C26H20N2S6 (space group P-1) was studied in r2SCAN+rVV10, where its electron band mass equals 8.30 m₀.
Within DFT (r2SCAN), RbMnTiS3 (space group P-1) is found to have an electron band mass of 1.40 m₀.
CsBaBr3 (space group I4/mcm) was studied in HISS, where its electron band mass equals 0.39 m₀.
K4Mg3F10 (space group I4/mmm) was studied in DFT (r2SCAN), where its electron band mass equals 0.74 m₀.